Computed values

Compound & Space group & Functional & Result \\
\hline
CsVSbI$_{6}$ & P312 & r2SCAN+U+rVV10 & largest spin moment within a sphere 2.68 μB \\
Cr$_{3}$Ni$_{2}$Rh$_{6}$ & P$\bar{1}$ & DFT-r2SCAN & largest spin moment within a sphere 2.78 μB \\
Na$_{2}$TlPuO$_{6}$ & P2$_{1}$/c & DFT-r2SCAN & largest spin moment within a sphere 1.06 μB; best other order less best altermagnet -0.7 meV per magnetic atom \\
Co3Se4 & C2/m & DFT-r2SCAN & largest spin moment within a sphere 2.09 μB \\
RaRu$_{2}$O$_{6}$ & P$\bar{3}$1m & DFT-r2SCAN & largest spin moment within a sphere 1.38 μB \\
La$_{2}$Mg$_{3}$Co$_{2}$ & C2/m & DFT-r2SCAN & largest spin moment within a sphere 1.54 μB \\
TiCr$_{2}$P$_{3}$ & Pm & DFT-r2SCAN & largest spin moment within a sphere 2.61 μB \\
Sc$_{3}$NbMn$_{8}$ & P1 & DFT-r2SCAN & largest spin moment within a sphere 3.47 μB \\
CsCrPuCl$_{6}$ & C2 & r2SCAN+U & largest spin moment within a sphere 4.69 μB \\
ZrCoGe & Pnma & DFT-r2SCAN & largest spin moment within a sphere 1.18 μB; mean spin splitting in the top 1 eV of filled states 0.042 eV; mean spin splitting in the bottom 1 eV of empty states 0.075 eV; largest spin polarisation of a current 16 % \\
Mn$_{4}$InSnC$_{2}$ & P$\bar{6}$m2 & DFT-r2SCAN & largest spin moment within a sphere 2.64 μB; best other order less best altermagnet -11 meV per magnetic atom \\
Co$_{2}$P$_{3}$O$_{10}$ & P2$_{1}$/m & r2SCAN+U & largest spin moment within a sphere 2.83 μB; best other order less best altermagnet -78 meV per magnetic atom \\
Ca3Cr2Si3O12 & Ia-3d & r2SCAN+U & largest spin moment within a sphere 2.46 μB; mean spin splitting in the top 1 eV of filled states 0.002 eV; mean spin splitting in the bottom 1 eV of empty states 0.001 eV; best other order less best altermagnet 0.7 meV per magnetic atom \\
LiMn$_{3}$F$_{7}$ & Cmcm & r2SCAN+U & largest spin moment within a sphere 4.34 μB; best other order less best altermagnet -2.4 meV per magnetic atom \\
stannite copper manganese tin selenide & - & DFT-r2SCAN & largest spin moment within a sphere 4.26 μB \\
CuNiF4 & Pc & r2SCAN+U & largest spin moment within a sphere 1.75 μB; mean spin splitting in the top 1 eV of filled states 0.029 eV; mean spin splitting in the bottom 1 eV of empty states 0.029 eV; best other order less best altermagnet 2.1 meV per magnetic atom \\
Bi$_{2}$CoO$_{3}$(SO$_{4}$) & Pbcm & r2SCAN+U+rVV10 & largest spin moment within a sphere 2.57 μB; mean spin splitting in the top 1 eV of filled states 0.002 eV; mean spin splitting in the bottom 1 eV of empty states 0.008 eV; best other order less best altermagnet 0.0 meV per magnetic atom \\
La$_{2}$ScTiS$_{6}$ & P2$_{1}$/c & DFT-r2SCAN & largest spin moment within a sphere 0.71 μB; best other order less best altermagnet -6.3 meV per magnetic atom \\
Ba$_{4}$YRu$_{3}$O$_{12}$ & Cm & DFT-r2SCAN & largest spin moment within a sphere 1.29 μB \\
ZnCoO$_{3}$ & C2/c & r2SCAN+U & largest spin moment within a sphere 0.85 μB \\
YScFe$_{4}$B$_{4}$ & P4/mmm & DFT-r2SCAN & largest spin moment within a sphere 1.85 μB; best other order less best altermagnet -328 meV per magnetic atom \\
VPt$_{4}$ & I4/m & DFT-r2SCAN & largest spin moment within a sphere 1.02 μB \\
K$_{3}$Bi$_{3}$PuS$_{8}$ & R$\bar{3}$m & r2SCAN+rVV10 & largest spin moment within a sphere 4.05 μB \\
FeCoB2 & Pmc21 & DFT-r2SCAN & largest spin moment within a sphere 1.76 μB; best other order less best altermagnet -37 meV per magnetic atom \\